First-principles data

formula  symmetry  system  method  remark  result
Lu2Co2Pb  Cmmm  -  DFT-r2SCAN  -  field gradient Vzz (Lu) -6.32 ×10²¹ V/m²; field gradient's asymmetry (Lu) 0.22; quadrupole coupling size (Lu) 533 MHz; highest NQR line (Lu) 114 MHz; field gradient Vzz (Co) -2.33 ×10²¹ V/m²; field gradient's asymmetry (Co) 0.95
IrMo₂B₂  Immm  -  DFT-r2SCAN  -  absorption of a small sphere in water (400 to 700 nm) 11 μm²/μm³; absorption of a small sphere in water (700 to 1350 nm) 3.3 μm²/μm³
AuPd₃B  Amm2  -  DFT-r2SCAN  -  permittivity at 633 nm (ε1) -4.6; permittivity at 633 nm (ε2) 14
CrGa₃Te₆  P2₁/m  -  r²SCAN+rVV10  -  density 5.63 g/cm³; energy above competing phases 17 meV/atom; cohesive energy 3.17 eV/atom; states at Fermi level 0.21 per eV per atom
Ru₇Ta  P6̄m2  -  DFT-r2SCAN  -  rms displacement at 298 K (Ta, c) 0.058 Å; rms displacement at 298 K (Ta, perpendicular to c) 0.053 Å; rms displacement at 298 K (Ru, c) 0.055 Å; rms displacement at 298 K (Ru, perpendicular to c) 0.053 Å
Al₂Pt₅Sc  I4/mmm  -  DFT-r2SCAN  -  interband ε2 (0.5 eV) 21; interband ε2 (0.75 eV) 19; interband ε2 (1 eV) 27; interband ε2 (1.25 eV) 28; interband ε2 (1.5 eV) 29; interband ε2 (2 eV) 21
Au₂Pt₂Mg₇  I4/mmm  -  DFT-r2SCAN  -  mean ε2 of the transitions between bands from 800 to 2500 nm 42.5; mean absorption of a small sphere in water from 700 to 1350 nm 2.82 μm² per μm³; mean absorption of a small sphere in water from 400 to 700 nm 19.4 μm² per μm³
CsRb2TcO4  I-4  -  DFT-HSE06  doubtful: two programs disagree under PBEsol  formation energy -1.56 eV per atom
CuCs₅Sb₂  R3̄m  (112̄0) slab, slab thickness = 15.9 Å  DFT-HSE06  -  surface electron affinity 1.65 eV
SnHfS₄  P2₁/m  sheet, 1-layer slab  HSE06+D3  -  calculated band gap 2.22 eV
Zn₂Ag₃Mg₂  C2/m  -  DFT-r2SCAN  -  absorption of a small sphere in water (400 to 700 nm) 13 μm²/μm³; absorption of a small sphere in water (700 to 1350 nm) 3.6 μm²/μm³
caesium silver indium chloride double perovskite  Fm3̄m  -  r²SCAN with spin–orbit coupling  -  undoped Seebeck coefficient (900 K) -400 μV/K
Al₃Ni₄Si  P4/mmm  -  DFT-r2SCAN  -  colour CIELAB (L*) 72; colour CIELAB (a*) -3; colour CIELAB (b*) -5; colour CIELAB (C*) 6
NbNiRuIr  Pmmm  -  DFT-r2SCAN  -  shear modulus 151 GPa; Young's modulus 385 GPa; Poisson ratio 0.27; density 13.3 g/cm³; hydrostatic bulk modulus 284 GPa; universal anisotropy index 0.48
RhZnGe  P4/nmm  -  DFT-r2SCAN  -  interband ε2 (3 eV) 14; interband ε2 (5 eV) 14
molybdenum monophosphide  I4₁md  -  DFT-r2SCAN  -  rms displacement along one axis at 0 K (Mo) 0.031 Å; rms displacement along one axis at 0 K (P) 0.042 Å
AgNiLa₃  C2/m  -  DFT-r2SCAN  -  volume 27.7 Å³ per atom
barium sulphate  Pnma  (100) slab, slab thickness = 4.4 Å  DFT-HSE06  -  surface energy 0.36 J/m²
Au₃Pd₆H  Pmmn  -  DFT-r2SCAN  -  magnetic moment 0.00 μB per atom
Au₂Ta  P6₃/mmc  lattice parameters set to TaRh₂ values  DFT (LDA)  -  density of states within about 0.2 eV of the Fermi level 0.544 states/eV per atom
Y2RuIrGa4  Amm2  -  DFT-r2SCAN  -  field gradient Vzz (Ru) -2.72 ×10²¹ V/m²; field gradient's asymmetry (Ru) 0.67; quadrupole coupling size (Ru) 30.2 MHz; highest NQR line (Ru) 8.44 MHz
K₂MgMo₂O₈·2H₂O  P1̄  -  r²SCAN shifted to the HSE06 gap  -  refractive index at long wavelengths 1.76; electronic permittivity 3.11; refractive index at 589 nm 1.80; birefringence at long wavelengths 0.043; birefringence at 589 nm 0.045; Abbe number 35
barium cerium oxide  Pnma  -  DFT-r2SCAN  -  hole Frohlich coupling 3.41; hole polaron binding 218 meV; hole polaron mass 3.8 m_e; mean longitudinal polar phonon 61 meV
V₃ScSr₄O₁₂  I4/mmm  -  r²SCAN+U  -  magnetic moment 0.10 μB per atom
PdRuZr₂Sb₂  I4̄2d  -  DFT-r2SCAN  -  refractive indices for light polarised (across c) 4.066; refractive indices for light polarised (along c) 4.090
amorphous C₆₉N₁₃Si₁₁O₇ (density 3.003 g/cm³)  -  -  r²SCAN+rVV10  a learned potential made the glass; the glass is under strong stress; the alloy has partly unmixed; this method failed its lab check; its conductivities tend to be low  Allen-Feldman thermal conductivity at 300 K 1.65 W/(m K); thermal diffusivity at 300 K 0.780 mm²/s
Pb₂HgMgAs₄  I4̄  -  DFT-PBEsol  -  shear modulus (Hill average) 17.43 GPa; Young's modulus (Hill average) 46.59 GPa; elastic constant C11 61.08 GPa; elastic constant C12 41.24 GPa; elastic constant C13 39.93 GPa; elastic constant C33 63.28 GPa
RuNiTi₂Sb₂  I4̄2d  electrons  HSE06 with spin–orbit coupling  -  highest power factor over relaxation time (300 K) 7.4 ×10¹⁰ W/(m K² s); highest power factor over relaxation time (600 K) 20 ×10¹⁰ W/(m K² s); highest power factor over relaxation time (900 K) 34 ×10¹⁰ W/(m K² s)
Pt3Ga2As  Cmcm  -  DFT-r2SCAN  -  plasma frequency 5.12 eV; rms Fermi velocity 6.60 ×10⁵ m/s; resistivity times mean free path 13.9 ×10⁻¹⁶ Ω m²; lowest plasma frequency 5.03 eV; highest plasma frequency 5.27 eV; resistivity times mean free path along best axis 13.2 ×10⁻¹⁶ Ω m²
Sr2Au6Ga3  R-3c  -  DFT-r2SCAN  -  plasma frequency 3.37 eV; rms Fermi velocity 6.03 ×10⁵ m/s; resistivity times mean free path 28.3 ×10⁻¹⁶ Ω m²; lowest plasma frequency 3.08 eV; highest plasma frequency 3.51 eV; resistivity times mean free path along best axis 26.3 ×10⁻¹⁶ Ω m²
Al₂Co₃Si  P4/mmm  -  DFT-r2SCAN  -  nearest neighbours (Co–Si) 2.36 Å; nearest neighbours (Co–Al) 2.43 Å
RuCuRbF₆  C2/c  -  DFT-HSE06  -  sizes of the largest moments within atomic spheres (Cu) 0.82 μB; sizes of the largest moments within atomic spheres (Ru) 0.65 μB